First-principles data

compound  space group  theory  result
LiI  Fm-3m  DFT-LDA  cell volume V 195.6 Å³; number of formula units Z 4; volume per atom 24.44 Å³
MgCu2-type Al2Ho  -  GGA-PBEsol  cell volume V (Z = 8) 468.5 Å³
Zn2PdPt  #47  GGA-PBEsol  cell volume V 55.43 Å³; number of formula units Z 1; volume per atom 13.86 Å³
Sr2Ir3As4  Fmmm  r²SCAN  cell volume V 772.2 Å³; number of atoms in the cell 36
BeAg2GeS4  #82  r²SCAN  cell volume V (16 atoms) 316.2 Å³; volume per atom 19.76 Å³
Ti4CoCu3  P4mm  DFT-LDA  cell volume V 104.7 Å³; number of formula units Z 1
MgAu5Ag2  I4/mmm  PET-MAD-S 1.6 (machine-learned potential)  cell volume V 281.0 Å³; number of atoms in the cell 16
rocksaline WMgN2  -  MACE-MPA-0 (machine-learned potential)  cell volume V 80.31 Å³; number of formula units Z 2
CdZnPb2As4  I-4  GGA-PBEsol  cell volume V 446.1 Å³; number of formula units Z 2
La9Mg2In  P4/mmm  r²SCAN  cell volume V (12 atoms) 404.5 Å³
ZnBeS2  #26  GGA-PBEsol  cell volume V (8 atoms) 132.4 Å³
ZnTiSc2N  #123  GGA-PBEsol  cell volume V (Z = 1) 76.79 Å³; volume per atom 15.36 Å³
Ga4SbP3  #186  PET-OMat-S (machine-learned potential)  cell volume V 367.1 Å³; number of atoms in the cell 16
WLaB4  #65  PET-OMat-S (machine-learned potential)  cell volume V (Z = 4) 277.9 Å³
SbN2Se2  #12  SCAN+rVV10  cell volume V 251.0 Å³; number of formula units Z 2
CuIrW  #107  r²SCAN  cell volume V 84.36 Å³; number of formula units Z 2
Au2Ag2Ca7  #44  r²SCAN  cell volume V (22 atoms) 650.5 Å³
TlK2PO4  #121  SevenNet-l3i5+D3(BJ) (machine-learned potential)  cell volume V 285.7 Å³; number of formula units Z 2
CuOHCl  #14  r²SCAN+rVV10  cell volume V 200.3 Å³; number of atoms in the cell 16; volume per atom 12.52 Å³
InI (indium monoiodide)  #63  DFT-LDA  cell volume V (8 atoms) 263.3 Å³; volume per atom 32.91 Å³
C4H4O5N  #2  r²SCAN+rVV10  cell volume V (Z = 2) 255.1 Å³
V5Si  #65  SevenNet-0 (machine-learned potential)  cell volume V (Z = 2) 158.7 Å³
WV4Ti  #216  TM  cell volume V (Z = 4) 343.1 Å³; volume per atom 14.30 Å³
IrGe2  #225  GGA-PBEsol  cell volume V 205.9 Å³; number of atoms in the cell 12
NiCo2Ti3Si3  #8  PET-OMat-S (machine-learned potential)  cell volume V 263.8 Å³; number of atoms in the cell 18; volume per atom 14.66 Å³
MoTi4N2  #139  r²SCAN  cell volume V 175.0 Å³; number of atoms in the cell 14; volume per atom 12.50 Å³
IrFr2F6  #139  r²SCAN  cell volume V 394.0 Å³; number of formula units Z 2
Ba3In2S5Cl2  I4/mmm  r²SCAN+rVV10  cell volume V (24 atoms) 667.2 Å³
V24Si24SbAs22Te  P4mm  r²SCAN  cell volume V (Z = 1) 1040 Å³; volume per atom 14.44 Å³
gamma-TiAl  P4/mmm  GGA-PBE  cell volume V (2 atoms) 32.42 Å³
In5LiS4Se4  #111  GGA-PBEsol  cell volume V 362.5 Å³; number of atoms in the cell 14
Lu2C  #136  r²SCAN+D4  cell volume V 117.5 Å³; number of formula units Z 2